First-principles data

crystal & symmetry & case & method & remark & result \\
\hline
Ca4AuGa & C2/c & - & DFT-r2SCAN & - & real part of the dielectric function at 633 nm -9.1; ε2 at 633 nm 11 \\
chalcopyrite AgInS2 & I-42d & substitutional zirconium impurity at the indium site, 12.5% Zr-doped & DFT (LDA) & doubtful & total spin magnetic moment of the cell 0.196 Bohr magnetons; largest on-site spin moment 0.129 Bohr magnetons \\